First-principles data

V₃Ti₂B₂N₃ (Cmmm) | r2SCAN | max. atomic moment 0.98 Bohr magnetons | saturation magnetisation μ_0M_s 0.00 T | absolute spin polarisation at the Fermi level 0.00 % | FM stabilisation energy against the most favourable competing order -58 meV per magnetic atom
Mg₂LaLiGe₂ (P3̄m1) | r2SCAN | asymmetry parameter of the electric field gradient at Mg 0.00 | absolute value of the nuclear quadrupole coupling constant of magnesium 2.75 MHz | highest Mg NQR frequency 0.825 MHz | V_zz(Ge) 1.97 ×10²¹ V/m² | asymmetry parameter of the electric field gradient at Ge 0.00 | absolute value of the nuclear quadrupole coupling constant of germanium 9.35 MHz
NbNiTe5 (Cmcm) | r2SCAN + spin-orbit coupling (remark: The undoped crystal's own electrons and holes change the coefficient by 10 μV/K or more up to 10²¹ per cm³ at 300 K, up to 10²¹ at 600 K and up to 10²¹ at 900 K, and the second set's often at heavier doping and lower temperature too. Those values, of which some even have their sign reversed, hang on the overlap, and on giving electrons and holes the same relaxation time. r2SCAN can close a real gap. HSE06 gives these bands no gap) | intrinsic a-axis conductivity per unit relaxation time (σ_a/τ) at room temperature 270 ×10¹⁸ per Ω m s | intrinsic a-axis conductivity per unit relaxation time (σ_a/τ) at T = 600 K 270 ×10¹⁸ per Ω m s | intrinsic a-axis conductivity per unit relaxation time (σ_a/τ) at T = 900 K 270 ×10¹⁸ per Ω m s | intrinsic b-axis conductivity normalised by the relaxation time τ at room temperature 29 ×10¹⁸ per Ω m s | intrinsic b-axis conductivity normalised by the relaxation time τ at 600 K 30 ×10¹⁸ per Ω m s | intrinsic b-axis conductivity normalised by the relaxation time τ at 900 K 31 ×10¹⁸ per Ω m s
Sr₆Ge₂ON (Fm3̄m) | r2SCAN+rVV10 | elastic stiffness constant C11 95.0 GPa | elastic stiffness constant C12 29.4 GPa | elastic stiffness constant C44 36.7 GPa
Cs2Ag2PdBr6 (C2/m) | HSE06 | computed band gap E_g 2.4 eV
YScPtZn (F-43m) | r2SCAN | density of states at the Fermi energy including spin-orbit interaction 0.47 per eV per atom | atomization energy per atom with SOC 4.51 eV atom⁻¹
GaAl3Te6 (P1) | r2SCAN+rVV10 | density ρ 4.81 g cm⁻³ | energy above the convex hull of competing phases 2 meV atom⁻¹ | E_coh 3.42 eV atom⁻¹
ScO₂ (C2/m), conduction electrons | HSE06 + spin-orbit coupling | Seebeck coefficient at room temperature and a carrier concentration of 1e+18 cm⁻³ -671 uV/K | Seebeck coefficient at room temperature and a carrier concentration of 1e+19 cm⁻³ -473 uV/K | Seebeck coefficient at room temperature and a carrier concentration of 1e+20 cm⁻³ -277 uV/K | Seebeck coefficient at room temperature and a carrier concentration of 1e+21 cm⁻³ -99 uV/K
CeSBr3 (C2/m) | r2SCAN+U | computed VBM-to-CBM gap of the insulating spin channel 1.13 eV
CuPt2Te4 (Cmmm) | r2SCAN+rVV10 | shortest Cu–Te bond length 2.54 Å | shortest Pt–Te bond length 2.64 Å
UCuCsSe₃ (Cmcm) | r2SCAN+rVV10 | mean Cs Bader volume 36.7 Å3 | mean Cu Bader volume 14.7 Å3 | mean U Bader volume 20.4 Å3 | mean Se Bader volume 33.9 Å3
Al₃Ag₇ (C2/m), +1.5% [001]/[010] shear strain | SevenNet-l3i5 (machine-learned potential) | energy relative to the unstrained structure 0.208 meV atom⁻¹ | shear stress component 0.257 GPa
ThY₂O₄ClF(011̄8) slab (P3̄m1) | r2SCAN+rVV10 | surface energy 0.7 J/m²
Cd(0001)/1L ZrS₃ | r2SCAN+rVV10 with HSE06 band edges (remark: this method failed a lab check: a barrier's change between two contacts, against spectra) | Schottky barrier to the conduction band 0.041 eV | Schottky barrier to the valence band 1.983 eV
ZnPt₂ScLa (F222) | HSE06 | electronic DOS in a window of about ±0.4 eV centered on the Fermi energy 0.518 states/eV per atom
ordered MgSe₀.₈S₀.₂ (Immm) | AFQMC on the volume (with the RPA's size correction) | B_0 (AFQMC) 71.9 GPa | AFQMC equilibrium volume 19.69 Å³ per atom | relative AFQMC correction to the equilibrium volume -1.1 %
CuO₂F (C222₁) | r2SCAN+rVV10 | absolute value of the nuclear quadrupole coupling constant of oxygen 12.8 MHz | highest O NQR frequency 3.61 MHz | V_zz(F) 13.7 ×10²¹ V/m² | asymmetry parameter of the electric field gradient at F 0.45
Ca₃SiO (Imma), uniaxial strain ∥ [100]: +1% | r2SCAN | energy relative to the unstrained structure 0.738 meV atom⁻¹ | uniaxial stress (tension positive) 1.246 GPa
ZnPbO₂ (P4mm), at the lattice parameters of SnZnO₂ | HSE06 | computed direct gap E_g,dir 2.470 eV
TaTe4 (P4/ncc) | r2SCAN+rVV10 | elastic stiffness constant C11 85.5 GPa | elastic stiffness constant C12 29.2 GPa | elastic stiffness constant C13 11.6 GPa | elastic stiffness constant C33 110 GPa | elastic stiffness constant C44 15.0 GPa | elastic stiffness constant C66 38.3 GPa
Y₃C (R3̄c) | PBEsol (remark: doubtful) | bulk resistivity at room temperature 152 μΩ-cm
MnP₃O₉ (P1̄) | r2SCAN+U | E_form -2.3 eV atom⁻¹
AuCuTeSe₃ (P2₁/m) | r2SCAN + spin-orbit coupling (remark: The undoped crystal's own electrons and holes change the coefficient by 10 μV/K or more up to 10¹⁹ per cm³ at 300 K, up to 10²⁰ at 600 K and up to 10²⁰ at 900 K, and the second set's often at heavier doping and lower temperature too. Those values, of which some even have their sign reversed, hang on the gap, and on giving electrons and holes the same relaxation time. r2SCAN usually makes a gap too narrow. HSE06 gives these bands a gap of 0.37 eV) | σ_3/τ (undoped, 300 K) 0.49 ×10¹⁸ per Ω m s | σ_3/τ (undoped, 600 K) 1.9 ×10¹⁸ per Ω m s | σ_3/τ (undoped, 900 K) 3.6 ×10¹⁸ per Ω m s
Ca3B2N4 (Pnnm) | r2SCAN shifted to the HSE06 gap | real part of the refractive index for E ∥ a at 589 nm 2.04 | n_b(589 nm) 2.05 | refractive index along the c axis at 589 nm 2.01